Computed values

Si, substitutional Pt next to Na in an interstitial position; HSE06 hybrid DFT; Eb (positive = bound) for (Pt_Si–Na_i) (q = +2) from Pt_Si (q = +1) + Na_i (q = +1) -0.11 eV; Eb (positive = bound) for (Pt_Si–Na_i) (q = +1) from Pt_Si (q = 0) + Na_i (q = +1) 0.23 eV; Eb (positive = bound) for (Pt_Si–Na_i) (q = 0) from Pt_Si (q = -1) + Na_i (q = +1) 0.55 eV; Eb (positive = bound) for (Pt_Si–Na_i) (q = -1) from Pt_Si (q = -1) + Na_i (q = +1) + e⁻ 0.84 eV